ordered GeTe₀.₅Se₀.₅ in No. 26; r²SCAN+rVV10; S_vib(50 K): 14.0 J/(mol K); S_vib(100 K): 36.8 J/(mol K); S_vib(200 K): 67.4 J/(mol K); S_vib(298 K): 86.4 J/(mol K); S_vib(600 K): 120.8 J/(mol K); S_vib(1000 K): 146.2 J/(mol K)
ordered Hf₀.₅Zr₀.₅Sb₀.₅P₀.₅ in No. 164; r2SCAN meta-GGA; E_hull: 0.0 meV atom⁻¹; cohesion energy: 5.69 eV per atom; density of states at the Fermi energy: 0.23 per eV per atom; Sommerfeld constant without mass enhancement: 1.08 mJ/(mol K²); ρ: 8.38 g/cm3; spin-orbit-corrected formation energy per atom: -1.198 eV per atom
La2Pt3Sn in P63/mmc; r2SCAN meta-GGA; E_hull: 77 meV atom⁻¹; cohesion energy: 5.78 eV per atom; density of states at the Fermi energy: 0.78 per eV per atom; Sommerfeld constant without mass enhancement: 11.04 mJ/(mol K²); ρ: 11.17 g/cm3; spin-orbit-corrected formation energy per atom: -1.063 eV per atom
Ba₂AgGa₂ in No. 12; r2SCAN meta-GGA; E_hull: 61 meV atom⁻¹; cohesion energy: 2.92 eV per atom; density of states at the Fermi energy: 0.55 per eV per atom; Sommerfeld constant without mass enhancement: 6.55 mJ/(mol K²); ρ: 5.46 g/cm3
VRhPd₆ in No. 123; PBEsol+DMFT; Sommerfeld coefficient γ: 30.544 mJ/(mol K²)
ZrFeCoGe₂ in No. 119; r2SCAN meta-GGA; E_hull: 124 meV atom⁻¹; cohesion energy: 4.91 eV per atom; density of states at the Fermi energy: 0.42 per eV per atom; Sommerfeld constant without mass enhancement: 4.95 mJ/(mol K²); ρ: 7.72 g/cm3
ZrNbSi₂ in No. 14; PET-MAD, harmonic, at constant volume, on a structure that the potential relaxed and DFT didn't; harmonic heat capacity at 298 K by a learned potential: 88.4 J/(mol K)
Ti5Mn3 in P4/mmm; r2SCAN meta-GGA; E_hull: 24 meV atom⁻¹; cohesion energy: 4.21 eV per atom; density of states at the Fermi energy: 0.70 per eV per atom; Sommerfeld constant without mass enhancement: 13.28 mJ/(mol K²); ρ: 5.81 g/cm3
Zr₂RuPt₅ in No. 55; r2SCAN meta-GGA; E_hull: 6 meV atom⁻¹; cohesion energy: 6.75 eV per atom; density of states at the Fermi energy: 0.58 per eV per atom; Sommerfeld constant without mass enhancement: 10.96 mJ/(mol K²); ρ: 16.31 g/cm3; spin-orbit-corrected formation energy per atom: -0.965 eV per atom
Ag₄Co₃IrTe₈ in No. 166; PBEsol+DMFT; Sommerfeld coefficient γ: 16.29 mJ/(mol K²)
Mo2WVSe5Te3 in Pm; PBEsol+DMFT; Sommerfeld coefficient γ: 10.42 mJ/(mol K²)
ScMn₂CP in No. 63; r2SCAN meta-GGA; E_hull: 58 meV atom⁻¹; cohesion energy: 4.96 eV per atom; density of states at the Fermi energy: 0.25 per eV per atom; Sommerfeld constant without mass enhancement: 2.90 mJ/(mol K²); ρ: 5.20 g/cm3